DFT results

Within DFT (r2SCAN), Ca2CuAu3Al4 (space group P-4m2) is found to have a Cu 3d orbital occupancy per atom of 9.8, a centre of gravity of the occupied Cu 3d states with respect to the Fermi energy of -3.27 eV, an Au 5d orbital occupancy per atom of 9.6, a centre of gravity of the occupied Au 5d states with respect to the Fermi energy of -5.61 eV, an Al 3p orbital occupancy per atom of 2.6 and a centre of gravity of the occupied Al 3p states with respect to the Fermi energy of -3.06 eV.